Calculated properties

compound	space group	method	result
Mo₂Er₂C₃	C2/m	DFT-r2SCAN	erbium 5d density of states at the Fermi energy per eV per erbium atom 0.33; molybdenum 4d density of states at the Fermi energy per eV per molybdenum atom 0.64; carbon 2p density of states at the Fermi energy per eV per carbon atom 0.12
Ru₃Lu₂Si₅	P4/mnc	DFT-r2SCAN	lutetium 5d density of states at the Fermi energy per eV per lutetium atom 0.26; lutetium 4f density of states at the Fermi energy per eV per lutetium atom 0.002; ruthenium 4d density of states at the Fermi energy per eV per ruthenium atom 0.30; silicon 3p density of states at the Fermi energy per eV per silicon atom 0.12
Zn₅Mn	Amm2	DFT-r2SCAN	manganese 3d density of states at the Fermi energy per eV per manganese atom 0.89; zinc 3d density of states at the Fermi energy per eV per zinc atom 0.010
MnAg3Au12	P4/mmm	DFT-r2SCAN	manganese 3d density of states at the Fermi energy per eV per manganese atom 0.27; silver 4d density of states at the Fermi energy per eV per silver atom 0.032; gold 5d density of states at the Fermi energy per eV per gold atom 0.090